monoclinic SrZnGa2O5 (strontium zinc gallium oxide) (C2) by r²SCAN -> mean bond length between the Ga site and its 3 nearest neighbours 1.847 angstrom